Computed values

Formula	Functional	Remark	Valence band offset (bottom layer relative to the top layer) [eV]
2D heterostructure WS2/SnSe	r²SCAN+rVV10 with HSE06 band edges	this method failed a lab check: barrier for holes	1.082
2D heterostructure PtTe2/WTe2	r²SCAN+rVV10 with HSE06 band edges	this method failed a lab check: barrier for holes	-0.267
HfSe2 on Mo0.5W0.5Te2	r²SCAN+rVV10 with HSE06 band edges	this method failed a lab check: barrier for holes	0.877
2D heterostructure MoTeS/PtTeS	r²SCAN+rVV10 with HSE06 band edges	this method failed a lab check: barrier for holes	-0.172
2D heterostructure HfNI/MoSeS	r²SCAN+rVV10 with HSE06 band edges	this method failed a lab check: barrier for holes	-1.045
2D heterostructure PtTeSe/HfNCl	r²SCAN+rVV10 with HSE06 band edges	this method failed a lab check: barrier for holes	-1.80
2D heterostructure PtSTe/HfNBr	r²SCAN+rVV10 with HSE06 band edges	this method failed a lab check: barrier for holes	-2.08
2D heterostructure PtSeS/ZrS2	r²SCAN+rVV10 with HSE06 band edges	this method failed a lab check: barrier for holes	-0.248
2D heterostructure BiOCl/ZrSe2	r²SCAN+rVV10 with HSE06 band edges	this method failed a lab check: barrier for holes	2.16
PtSSe on WSi2N4	r²SCAN+rVV10 with HSE06 band edges	this method failed a lab check: barrier for holes	0.284
WSSe on PtTeS	r²SCAN+rVV10 with HSE06 band edges	unreliable, as it has next to no gap; this method failed a lab check: barrier for holes	-1.034
2D heterostructure MoSSe/MoSe2	r²SCAN+rVV10 with HSE06 band edges	this method failed a lab check: barrier for holes	-0.0313
2D heterostructure MoO3/SnS2	r²SCAN+rVV10 with HSE06 band edges	this method failed a lab check: barrier for holes	2.27
2D heterostructure WSSe/ZrS2	r²SCAN+rVV10 with HSE06 band edges	this method failed a lab check: barrier for holes	-1.71
2D heterostructure MoSTe/WSeTe	r²SCAN+rVV10 with HSE06 band edges	this method failed a lab check: barrier for holes	0.080
2D heterostructure antimonene/WS2	r²SCAN+rVV10 with HSE06 band edges	this method failed a lab check: barrier for holes	-0.952